With r2SCAN+rVV10, we obtain for Cd$_3$PI$_3$ [Pm, #6] a unit-cell volume (Z = 1) of 247.7 Å³. With r2SCAN, we obtain for Ni$_4$ZnGa [Amm2, #38] a unit-cell volume (Z = 2) of 135.1 Å³ and a volume per atom of 11.26 Å³.